Be3Tc [P63/mmc] | r2SCAN meta-GGA | net moment per formula unit: 0.38 μB
MoCs2Br6 [P-3m1] | HSE06 hybrid DFT (remark: another spin order may be lower) | net moment per formula unit: 2.00 μB
Ni5LaSb3 [P4/mmm] | r2SCAN meta-GGA | net moment per formula unit: 0.00 μB
HgNpP2O8 [C2/m] | r2SCAN+U | net moment per formula unit: 3.0 μB